- alpha-TiPd: MACE-MPA-0 (machine-learned potential) cell volume 62.35 Å³, number of atoms in the cell 4